CrAuSe4 (space group No. 10) by r²SCAN -> total magnetic moment per atom 0.00 μB per atom